{"formula": "monoclinic Nb3Se5Br7", "sg": "P2_1/m, no. 11", "xc": "HSE06", "calculated electronic band gap [eV]": 1.9}
{"formula": "GaTe", "case": "sheet, uniaxial ΔL/L_0 = +4% along the in-plane direction orthogonal to a shortest lattice vector", "xc": "HSE06@PBE", "calculated electronic band gap [eV]": 2.3}
{"formula": "monoclinic VCrO5", "sg": "C2, no. 5", "case": "neutral missing oxygen atom", "xc": "r²SCAN+U", "M_tot(with vacancy) − M_tot(pristine) [Bohr magnetons]": 2}
{"formula": "Ca4Pd3Pt3Be2", "sg": "R-3m", "xc": "r²SCAN", "volumetric mass density [g cm⁻³]": 8.63, "formation energy with respect to competing phases [meV/atom]": 39, "cohesive energy of the solid [eV per atom]": 4.56, "electronic DOS g(E_F) [per eV per atom]": 0.27}
{"formula": "trigonal Nb2NiO6", "sg": "P-31m, no. 162", "xc": "r²SCAN+U", "volumetric mass density [g cm⁻³]": 5.53}
{"formula": "cubic CdLu3N", "sg": "Pm-3m, no. 221", "xc": "r²SCAN", "bulk elastic modulus [GPa]": 100}
{"formula": "rhombohedral ZnNi2CoGe", "sg": "R3m, no. 160", "xc": "r²SCAN", "volumetric mass density [g cm⁻³]": 8.96, "formation energy with respect to competing phases [meV/atom]": 86, "cohesive energy of the solid [eV per atom]": 4.00, "electronic DOS g(E_F) [per eV per atom]": 0.57}
{"formula": "CaMnO2", "sg": "I41/amd", "xc": "HSE06", "calculated minimum vertical gap between the valence and conduction bands [eV]": 4.11, "volumetric mass density [g cm⁻³]": 4.29}
{"formula": "Rb2NiO3", "sg": "Cmcm", "xc": "r²SCAN", "volumetric mass density [g cm⁻³]": 3.92, "cohesive energy of the solid [eV per atom]": 3.65}
{"formula": "rhombohedral SnF3", "sg": "R-3, no. 148", "xc": "HSE06", "calculated electronic band gap [eV]": 4.5}
{"formula": "trigonal NbTa2CN2", "sg": "P3m1, no. 156", "xc": "PBEsol", "density of states within about 0.2 eV of the Fermi energy [states/eV per atom]": 0.398, "Voigt–Reuss–Hill shear modulus [GPa]": 217.0, "Hill Young's modulus E_H [GPa]": 534.8, "elastic modulus C11 [GPa]": 609.1, "elastic modulus C12 [GPa]": 205.0, "elastic modulus C13 [GPa]": 136.6}
{"formula": "rhombohedral Rh4Si3P", "sg": "R3, no. 146", "xc": "r²SCAN", "cell volume per atom [Å³/atom]": 13}
{"formula": "cubic RhWTa2", "sg": "Fm-3m, no. 225", "xc": "r²SCAN", "volumetric mass density [g cm⁻³]": 16.50, "formation energy with respect to competing phases [meV/atom]": 67, "cohesive energy of the solid [eV per atom]": 7.59, "electronic DOS g(E_F) [per eV per atom]": 0.87}
{"formula": "orthorhombic AsO2", "sg": "Pnma, no. 62", "xc": "r²SCAN", "calculated Kane energy at the minimum direct band gap [eV]": 0.25}
{"formula": "tetragonal CoNaP", "sg": "P4/nmm, no. 129", "xc": "r²SCAN", "volumetric mass density [g cm⁻³]": 3.97, "formation energy with respect to competing phases [meV/atom]": -13, "cohesive energy of the solid [eV per atom]": 3.56, "electronic DOS g(E_F) [per eV per atom]": 0.42}
{"formula": "orthorhombic VCa2O4", "sg": "Pnma, no. 62", "xc": "r²SCAN+U", "remark": "the magnetic order is undecided", "largest atomic magnetic moment [Bohr magnetons]": 0.72, "saturation magnetic polarisation J_s [T]": 0.00, "E(lowest non-FM order) − E(FM) [meV per magnetic atom]": -1}